Calculated properties

Calculations on Sr7Si21N32 [Pm] with HSE06 yield a calculated E_gap of 3.47 eV.